DFT results

Formula, Symmetry, Functional, Calculated smallest direct gap [eV]
C8H6Te2, P21/c, evGW@r²SCAN, 4.046
oxygen difluoride, P42/mnm, HSE06+D3(BJ), 3.223